Computed values

BaCaS2 [P4/mmm]
functional: HSE06
calculated minimum direct energy gap: 3.20 eV

RbBS3 [P21/c], B vacancy
functional: r2SCAN with HSE06 band edges
remark: further charges may be stable
(2−/3−) charge transition level above the VBM: 2.63 eV
(2−/3−) charge transition level below the CBM: 0.84 eV

Sn4TiS4Se6 [P3m1]
functional: r2SCAN+D3(BJ)
lowest zone-centre optic mode frequency (negative when imaginary): 13.03 1/cm

Sr2Pt4Bi3Sb [P-4m2]
functional: r2SCAN+rVV10
bare Drude plasma energy: 3.79 eV
smallest eigenvalue of the unscreened plasma frequency tensor: 2.06 eV
position of the lowest plasmon resonance: 12.08 eV
Q_LSP (−ε′/ε″) at 633 nm: 0.22
solar-weighted absorptance of an optically thick sample: 43 %
visible light transmission (VLT) through a 10 nm film: 35 %

Ta2NbSb [P42/mmc]
functional: r²SCAN
Nb–Nb nearest-neighbor distance: 2.63 angstrom
Ta–Ta nearest-neighbor distance: 2.63 angstrom
shortest Ta–Sb bond length: 2.94 angstrom

SrMgCr(PO4)2 [P-1]
functional: r2SCAN+U
second-order elastic constant C45: 1.4 GPa
second-order elastic constant C46: -0.3 GPa
second-order elastic constant C56: 4.4 GPa

L12 Ni3Sn
functional: WC
lowest zone-centre optic mode frequency (negative when imaginary): 174.9 1/cm

a-ZrO2 with a crystalline IrNi metal gate, with 7 O/nm² at the interface
functional: r2SCAN with HSE06 band edges
remark: a learned potential made the glass; doubtful
p-type Schottky barrier height: 2.263 eV

monoclinic Sc2O3, Zr_{Sc} defect, Wyckoff 4i, at 0.14 0 0.49 in direct coordinates
functional: r2SCAN with HSE06 band edges
remark: further charges may be stable
photoluminescence linewidth at 300 K for recombination of a valence-band hole with the defect in charge state 0: 0.46 eV

RbLaPuCl6 [P-31c, No. 163]
functional: r2SCAN+U
calculated minimum direct energy gap: 0.71 eV
calculated SOC-corrected band gap: 0.43 eV

Cs3YF6 [P-1, No. 2], neutral V_{F} defect (site 3 of 3), 30-atom simulation cell
functional: r²SCAN
total spin magnetic moment of the cell: 1 Bohr magnetons

CaAg3 [Pmmn]
functional: r²SCAN
bare Drude plasma energy: 5.98 eV
smallest eigenvalue of the unscreened plasma frequency tensor: 5.45 eV
position of the lowest plasmon resonance: 3.59 eV
width of the transparency window above the plasmon: 0.00 eV
Q_LSP (−ε′/ε″) at 633 nm: 2.6
solar-weighted absorptance of an optically thick sample: 19 %

Mn(HF2)F3 [C2/c, No. 15]
functional: r2SCAN+U+rVV10
total magnetic moment per atom: 0.43 μB/atom

Zr4Ni4GaGe2As [R3m, No. 160]
functional: r2SCAN with the gap of HSE06, with independent particles
extinction coefficient k of the film at 365 nm: 2.69
film refractive index at 365 nm: 3.78

CaRhPdAs2 [I-4m2]
functional: r²SCAN
Ca-site V_zz: -0.73 ×10²¹ V/m²
Ca quadrupolar asymmetry parameter η_Q: 0.00
magnitude of e²qQ/h at the Ca site: 0.716 MHz
highest NQR transition frequency for Ca: 0.153 MHz
Rh-site V_zz: 0.77 ×10²¹ V/m²
Rh quadrupolar asymmetry parameter η_Q: 0.00

Fr2Cu3ZrF12 [R-3m, No. 166]
functional: r²SCAN
ΔE_f: -2.75 eV per atom

Li2TaNbO6 [R3, No. 146], V_{Li} defect, 3a site, fractional coordinates 0, 0, 0, growth limit where the defect forms most readily
functional: r2SCAN with HSE06 band edges
defect formation energy at the valence band maximum (q = +2): 0.32 eV
defect formation energy at the valence band maximum (q = -1): 3.15 eV

VW5Mo2 [I4/mmm, No. 139]
functional: r²SCAN
average QTAIM charge of V: 0.87 e
average QTAIM charge of W: -0.19 e
average QTAIM charge of Mo: 0.05 e

amorphous Ir39Ti33Zr28
functional: r²SCAN
remark: a learned potential made the glass
dens.: 10.928 g/cm^3
mean coordination: 12.357
mean bond length ⟨d⟩: 2.936 angstrom
energy of formation ΔE_f: -0.701 eV per atom

Ba4AsP [P4/mmm, No. 123]
functional: r2SCAN+rVV10
second-order elastic constant C11: 45.5 GPa
second-order elastic constant C12: 30.0 GPa
second-order elastic constant C13: 15.8 GPa
second-order elastic constant C33: 60.4 GPa
second-order elastic constant C44: 7.6 GPa
second-order elastic constant C66: 21.4 GPa

Ca5Bi3 [P63/mcm, No. 193], neutral V_{Bi} defect, 32-atom simulation cell
functional: PBEsol
density of electronic states g(E) within roughly 0.4 eV on either side of the Fermi level: 0.400 states/eV per atom

Ti7In4 [R-3m], +1% uniaxial strain along [0001]
functional: LDA
remark: doubtful
total magnetic moment per atom: 0.00 μB/atom

Bi2NiF8 [C2/m, No. 12]
functional: r2SCAN+U+rVV10
total magnetic moment per atom: 0.00 μB/atom

SrZn2Si2 [P21/m]
functional: r²SCAN
mean atomic volume: 19.1 Å³/atom

KNaTlCl3 [P21/m, No. 11]
functional: r2SCAN+rVV10
distance to the convex hull: 98 meV per atom
cohesive energy E_c: 3.18 eV per atom
crystallographic density D_x: 3.26 g/cm^3
energy of formation including the spin-orbit interaction: -1.758 eV per atom

Kr [Fm-3m, No. 225], at a pressure of 2 GPa
functional: MS1
remark: doubtful
hole conductivity effective mass (directional harmonic mean): 1.551 m₀

Ba5Sb5As2 [C2/m, No. 12], neutral V_{Sb} defect, 4i site at (0.06, 0, 0.31), Sb-rich conditions
functional: r2SCAN+rVV10
remark: ends as As on Sb's site beside a vacancy of As
defect formation enthalpy ΔH_f: 0.08 eV

Cu7Ge3 [C2/m, No. 12]
functional: r2SCAN with the coupling to phonons
electronic specific heat coefficient γ calculated with r2SCAN: 9.65 mJ/(mol K²)

Nb2FePt [P4/mmm, No. 123]
functional: r²SCAN
plasma frequency: 5.17 eV
square root of the mean-square Fermi velocity: 4.93 ×10⁵ m/s
λ × ρ_0: 9.69 ×10⁻¹⁶ Ω m²
lowest free-carrier plasma energy: 4.38 eV
Drude plasma energy (maximum over directions): 5.52 eV
ρ_0λ along the best axis: 8.40 ×10⁻¹⁶ Ω m²

C4H7Al3FN2O12P3 [P-1, No. 2]
functional: r2SCAN+rVV10
F-site V_zz: -6.84 ×10²¹ V/m²
F quadrupolar asymmetry parameter η_Q: 0.55

marcasite-type OsTe2, (010) facet, film thickness 12.8 Å
functional: N12
remark: doubtful: the gap is so narrow that the bands may be crossed or inverted
calculated energy gap: 0.03 eV

Mg2Pt5Ga [Pbam, No. 55]
functional: r²SCAN
CIELAB lightness: 86
CIELAB a* (+ red, − green): -2
CIELAB b* (+ yellow, − blue): 4
colour coordinate C* (CIELAB): 5